Calculated properties

Crystal  Space group  Method  Result
MoSSe  Pnma  CHGNet 0.3.0+D3(BJ) (machine-learned potential)  cell volume V 222.1 Å³; number of atoms in the cell 12
In4NAs3  Cm  SG4  cell volume V (Z = 2) 389.7 Å³
manganese sulfide  P4/nmm  DFT (r2SCAN)  cell volume V 83.92 Å³; number of atoms in the cell 4; volume per atom 20.98 Å³
Sr6Ge  P21/m  DFT (r2SCAN)  cell volume V (Z = 10) 3291 Å³